First-principles data

Fd-3m Si (110)/Fd-3m Bi2Sn2O7 (110) heterojunction; r2SCAN+rVV10 with HSE06 band edges; valence offset (film less substrate): 2.13 eV
Ba6Mg5In (Immm); r²SCAN; colour CIELAB (L*): 79; colour CIELAB (a*): -1; colour CIELAB (b*): 4; colour CIELAB (C*): 4
Mg2NiRuGe2 (Ibam); r²SCAN; absorption of a small sphere in water (400 to 700 nm): 19 μm²/μm³; absorption of a small sphere in water (700 to 1350 nm): 6.4 μm²/μm³
LaIr2P2 (I4/mmm); r²SCAN; plasma frequency: 5.64 eV; rms Fermi velocity: 7.83 ×10⁵ m/s; resistivity times mean free path: 12.7 ×10⁻¹⁶ Ω m²; lowest plasma frequency: 4.55 eV; highest plasma frequency: 6.10 eV; resistivity times mean free path along best axis: 11.8 ×10⁻¹⁶ Ω m²
Ba4WO7 (001) (P2_1); the study of adsorption in HSE06 (starting from r2SCAN's structures) (remark: at this coverage); adsorption energy of H by HSE06: 0.22 eV
Y2Pd3Ga4 (Cmce); r²SCAN; electrons per atom (filled shells, Y 4d): 2.1; band centre from the Fermi level (filled shells, Y 4d): -2.37 eV; electrons per atom (filled shells, Pd 4d): 9.2; band centre from the Fermi level (filled shells, Pd 4d): -3.59 eV; electrons per atom (filled shells, Ga 4s): 1.1; band centre from the Fermi level (filled shells, Ga 4s): -6.58 eV
CuZn2InSe4 (I-42m), point defect Li_Zn, in the growth that favours it most; r2SCAN with HSE06 band edges; formation energy with Fermi level at valence band top (charge 0): 0.85 eV; formation energy with Fermi level at valence band top (charge -1): 0.91 eV
ordered InSe0.75S0.25, point defect V_In⁰ (site 3 of 8) in a sheet, 32-atom cell; PBEsol (remark: doubtful); work function: 5.59 eV
rubidium tetrathiophosphate (Pnma); r2SCAN+rVV10; vibrational free energy (50 K): 34 meV/atom; vibrational free energy (100 K): 28 meV/atom; vibrational free energy (200 K): 4 meV/atom; vibrational free energy (298 K): -30 meV/atom; vibrational free energy (600 K): -175 meV/atom; vibrational free energy (1000 K): -426 meV/atom
V (110) on top of NbO (110); r2SCAN+rVV10; work of separation: 4.13 J/m²; work of adhesion (at most twice the metal's surface energy): 4.13 J/m²; contact angle: 66 degrees; spacing: 1.51 Å
CaLaAgTe3 (P2_1/m), point defect La_Ca; HSE06; transition level above valence band (+1/0): 1.23 eV; transition level below conduction band (+1/0): 0.03 eV
ordered Zr0.5Ti0.5Se2 (P2/m), +3% biaxial strain in the (100) plane, other dimensions held; r2SCAN+D3(BJ) (remark: without LO-TO splitting); top optical phonon: 270 cm-1
14H-silicon carbide; r²SCAN; electronic permittivity: 6.60; ionic permittivity: 3.31; refractive index: 2.57; birefringence: 0.034; reflectance below the gap: 0.193; electronic polarisability: 3.21 Å³ per formula unit; vs observed: SiC (phase not stated): size of the birefringence = 0.043 (single crystal, at 589 nm); SiC (wurtzite, P63mc): refractive index = 2.648 (at 589.5 nm); SiC (α): electronic permittivity = 6.7 (from n squared)
Er2Mo2C3 (C2/m); r²SCAN; elastic constant (C11): 334 GPa; elastic constant (C12): 111 GPa; elastic constant (C13): 112 GPa; elastic constant (C22): 304 GPa; elastic constant (C23): 93.5 GPa; elastic constant (C33): 290 GPa
Sc2CuGa3 (11-20) (P3m1), 8.4 Å film; HSE06; computed band gap: 0.00 eV
thallium(III) oxide (Ia-3); BLYP; energy of formation: -0.61 eV/atom; vs observed: formation enthalpy = -394.6 kJ/mol (298.15 K)
PbCoS2 (P4/nmm), spins alternating (100) planes; HSE06 (remark: doubtful); net moment: 0.00 μB/atom
Cs2AlBSe4 (C2); r2SCAN+rVV10; mean electron mass: 0.87 m_e
SrAs (P-62m), point defect Si_As, site 2e at 0 0 0.3; r2SCAN+rVV10 with HSE06 band edges; unpaired electrons (charge +1): 2; unpaired electrons (charge -1): 0.00
SiI3At (Pmn2_1), at 6 GPa; PET-MAD-S 1.6+D3(BJ) (machine-learned potential); volume: 31.8 Å³/atom
ordered NbSi0.75Ge0.25S (I-42m); rVV10; lowest optical phonon at the zone centre (negative if imaginary): 101.2 cm⁻¹
alpha-gadolinium metaborate, at 600 K; r²SCAN; median free path (heat carriers): 1.5 nm; median speed (heat carriers): 3.3 km/s; median lifetime (heat carriers): 0.53 ps
Fe7Ni (Pmmm), -0.75% biaxial strain in the (001) plane; r²SCAN; density of states within about 0.2 eV of the Fermi level: 0.538 states/eV per atom; spin polarisation near the Fermi level: -50.70 %; largest spin moment on one atom: 2.999 μB; energy relative to the unstrained cell: 1.346 meV/atom; mean in-plane stress, positive in tension: -2.561 GPa
YWN3 (P21/m), (10-1) surface, ending in N over Y; r²SCAN; computed gap at face: 1.60 eV
Ca3SrNb2O9 (P-3m1); HSE06; volume: 15.0 Å³/atom
Y8SiAs4S3 (R-3m), (0001) surface, ending in SiS3 over 4 Y and, on the other side, ending in 4 Y over 4 As; r²SCAN; mean surface energy: 2.00 J/m²; mean tensile surface stress averaged over directions: 0.0 N/m
BaAg3Sb2 (P-3m1), 121Sb Mössbauer spectrum; r2SCAN+rVV10; isomer shift against InSb (Sb): 0.24 mm/s; quadrupole coupling (Sb): 2.02 mm/s; field gradient Vzz (Sb): -4.61 ×10²¹ V/m²; field gradient's asymmetry (Sb): 0.00
CrNiAs (P-62m); r²SCAN; states at the Fermi level per eV per atom of its element (Cr 3d): 0.26; states at the Fermi level per eV per atom of its element (Ni 3d): 0.32; states at the Fermi level per eV per atom of its element (As 4s): 0.014; states at the Fermi level per eV per atom of its element (As 4p): 0.15
Ba2Ca2Bi3 (C2/m); HSE06; computed least direct gap: 0.97 eV; computed band gap with spin-orbit coupling: 0.59 eV; computed least direct gap with spin-orbit coupling: 0.64 eV
Mn2O3F (Cmcm); r2SCAN+U; energy of formation: -2.07 eV/atom
C24H12I4N2 (P-1); r2SCAN+rVV10; mean Bader charge (C): 0.04 e; mean Bader charge (N): -1.32 e; mean Bader charge (I): 0.20 e
Sr3Ga3Ge2TaO14 (P321); HSE06; static permittivity: 14.1